{"formula": "Ir3Hf", "sg": "Pm-3m", "case": "double counting: fixed, kelvin: 600, wavelength: 633", "xc": "r2SCAN+DMFT at 600 K with a fixed double counting", "paramagnet's gap in DMFT's optics [eV]": 0.0, "reflectance at 633 nm by DMFT [%]": 56}
{"formula": "PrTiN2", "sg": "Pmmn", "case": "double counting: following, bands: r2scan, kelvin: 600, wavelength: 5000", "xc": "r2SCAN+DMFT at 600 K with no U on the anions", "remark": "4f levels left out", "paramagnet's gap in DMFT's optics [eV]": 0.0, "reflectance at 5000 nm by DMFT [%]": 93, "absorption coefficient at 5000 nm by DMFT [per μm]": 37.4, "weight of the conductivity under 0.5 eV by DMFT, as a share of the bands' [%]": 101, "solar absorptance of a flat surface by DMFT [%]": 57, "daylight transmittance of a metal's 10 nm film by DMFT [%]": 57}